{"formula": "Sc4Ru7SiAs5", "sg": "I4mm", "xc": "r²SCAN", "shear elastic modulus [GPa]": 108, "elastic modulus (E) [GPa]": 271}
{"formula": "Ca2Co2GaSi3", "sg": "Amm2", "xc": "r²SCAN", "shear elastic modulus [GPa]": 72, "elastic modulus (E) [GPa]": 173}
{"formula": "V3GaH2", "sg": "Ama2", "xc": "r²SCAN", "shear elastic modulus [GPa]": 99, "elastic modulus (E) [GPa]": 250}
{"formula": "HfNiAl", "sg": "P-62m", "xc": "r²SCAN", "shear elastic modulus [GPa]": 84.4, "elastic modulus (E) [GPa]": 215}
{"formula": "FeNiBe2", "sg": "P4/mmm", "xc": "r²SCAN", "shear elastic modulus [GPa]": 103.8, "elastic modulus (E) [GPa]": 258}
{"formula": "Zr2Ni2In", "sg": "P4/mbm", "xc": "r²SCAN", "shear elastic modulus [GPa]": 64, "elastic modulus (E) [GPa]": 166}
{"formula": "double perovskite Rb2LiYBr6", "xc": "r²SCAN", "shear elastic modulus [GPa]": 11, "elastic modulus (E) [GPa]": 27}
{"formula": "K4NiPdC4", "sg": "P-3m1", "xc": "r2SCAN+rVV10", "shear elastic modulus [GPa]": 17, "elastic modulus (E) [GPa]": 45}
{"formula": "Cr4AlGeC2", "sg": "P-6m2", "xc": "r²SCAN", "shear elastic modulus [GPa]": 89, "elastic modulus (E) [GPa]": 213}
{"formula": "U2AsN2", "sg": "P-3m1", "xc": "r²SCAN", "shear elastic modulus [GPa]": 78, "elastic modulus (E) [GPa]": 197}
{"formula": "Hf2ZnGa5", "sg": "P4/mmm", "xc": "PBE", "shear elastic modulus [GPa]": 43, "elastic modulus (E) [GPa]": 112}
{"formula": "ZrMn2", "sg": "P63/mmc", "xc": "r²SCAN", "shear elastic modulus [GPa]": 80, "elastic modulus (E) [GPa]": 182}
{"formula": "BaPb2IF5", "sg": "P4/nmm", "xc": "r2SCAN+rVV10", "shear elastic modulus [GPa]": 19, "elastic modulus (E) [GPa]": 49}
{"formula": "BaNi2AsP", "sg": "P4/nmm", "xc": "r²SCAN", "shear elastic modulus [GPa]": 34, "elastic modulus (E) [GPa]": 89}
{"formula": "Li4NpO5", "sg": "I4/m", "xc": "r²SCAN", "shear elastic modulus [GPa]": 59, "elastic modulus (E) [GPa]": 146}
{"formula": "MoBe2C2", "sg": "P-3m1", "xc": "PBE", "shear elastic modulus [GPa]": 213, "elastic modulus (E) [GPa]": 501}
{"formula": "Pt5SnSi", "sg": "P4/mmm", "xc": "r²SCAN", "shear elastic modulus [GPa]": 77.5, "elastic modulus (E) [GPa]": 209}
{"formula": "CoPt3O4", "sg": "C2/m", "xc": "r2SCAN+U", "shear elastic modulus [GPa]": 58, "elastic modulus (E) [GPa]": 157}
{"formula": "Li2CaYbBi2", "sg": "P-3m1", "xc": "r²SCAN", "shear elastic modulus [GPa]": 29.8, "elastic modulus (E) [GPa]": 70}
{"formula": "AuTl2As", "sg": "Cmcm", "xc": "r2SCAN+rVV10", "shear elastic modulus [GPa]": 4, "elastic modulus (E) [GPa]": 11}
{"formula": "Cr8NiZn", "sg": "P4mm", "xc": "PBE", "shear elastic modulus [GPa]": 102, "elastic modulus (E) [GPa]": 251}
{"formula": "Rb2MnF5", "sg": "P4/mmm", "xc": "r2SCAN+rVV10", "shear elastic modulus [GPa]": 15, "elastic modulus (E) [GPa]": 37}
{"formula": "V3MnB2", "sg": "Amm2", "xc": "r²SCAN", "shear elastic modulus [GPa]": 167, "elastic modulus (E) [GPa]": 370}
{"formula": "Li3SbO4 (lithium orthoantimonate)", "sg": "P2/c", "xc": "r²SCAN", "shear elastic modulus [GPa]": 64.1, "elastic modulus (E) [GPa]": 158}